First-principles data

Task: estimate the PET-OMat-S (machine-learned potential) result for W$_5$Ta$_4$Co (No. 123).
Answer: unit cell volume (10 atoms) 164.0 Å³

Q: What does PET-MAD-S 1.6 (machine-learned potential) give for La$_3$IrPt$_2$ (No. 12)?
A: The unit cell volume (24 atoms) is 620.3 Å³.

Q: What does r2SCAN meta-GGA give for CaCoNi (No. 74)?
A: The unit cell volume (12 atoms) is 186.8 Å³.

Task: estimate the LAK result for GaAl$_3$N$_2$P$_2$ (No. 156).
Answer: conventional cell volume (8 atoms) 124.7 Å³

Q: What does EAM (force field) give for Zr$_2$Al$_3$ (No. 43) (remark: doubtful: it relaxed to a cell whose proportions differ from the given one's by over 8%)?
A: The unit-cell volume (40 atoms) is 799.0 Å³ and the volume per atom is 19.98 Å³.

Q: What does PET-OMAD-S (machine-learned potential) give for NbSiC$_2$ (No. 156)?
A: The cell volume V is 97.37 Å³, the number of atoms in the cell is 8 and the volume per atom is 12.17 Å³.

Task: estimate the HSE06 hybrid DFT result for Zn(OH)F (zinc hydroxyfluoride) (No. 19).
Answer: volume of the unit cell 145.6 Å³ and number of atoms in the cell 16

Task: estimate the mBEEF result for Pt$_2$GeSi (No. 8).
Answer: unit cell volume 130.8 Å³, number of formula units Z 2 and volume per atom 16.34 Å³

Task: estimate the DFT (PBE) result for BiSb$_3$SeTe$_5$ (No. 8).
Answer: unit cell volume 679.6 Å³ and number of atoms in the cell 20

Task: estimate the r2SCAN meta-GGA result for HgIn$_2$S$_4$ (mercury indium sulfide) (No. 82).
Answer: unit cell volume 366.9 Å³ and number of atoms in the cell 14

Task: estimate the r2SCAN meta-GGA result for MnNa$_{3}$H$_{6}$ (R-3, #148).
Answer: cell volume (hexagonal axes, 30 atoms) 318.6 Å³ and volume per atom 10.62 Å³

Q: What does r2SCAN meta-GGA give for TlRhS$_2$ (No. 166)?
A: The unit cell volume (hexagonal axes) is 243.7 Å³ and the number of atoms in the cell is 12.

Task: estimate the revPBE result for TaNbC$_2$ (No. 174).
Answer: unit cell volume 149.2 Å³ and number of formula units Z 3

Task: estimate the r2SCAN+rVV10 result for TaAs (I41md).
Answer: unit cell volume (Z = 4) 138.4 Å³

Q: What does PET-MAD-S 1.6 (machine-learned potential) give for GePbSi$_2$C$_3$Sn (No. 8)?
A: The unit cell volume is 255.1 Å³ and the number of atoms in the cell is 16.

Q: What does r2SCAN+U give for V$_3$MoO$_6$ (No. 146)?
A: The cell volume V (hexagonal axes, Z = 3) is 318.0 Å³.